DFT results

Compound	Symmetry	Functional	Result
B1 AgCl	-	r2SCAN meta-GGA	cell volume 170.2 Å³; number of atoms in the cell 8
Na2Mo2O7	P-1	SevenNet-0 (machine-learned potential)	unit-cell volume 332.1 Å³; number of formula units Z 2
Mo5ZrGe2	No. 115	GGA-PBEsol	volume of the conventional unit cell (8 atoms) 123.3 Å³
ordered Ag2Te0.75Se0.25	No. 1	PET-OMAD-S+D3(BJ) (machine-learned potential)	cell volume (12 atoms) 241.9 Å³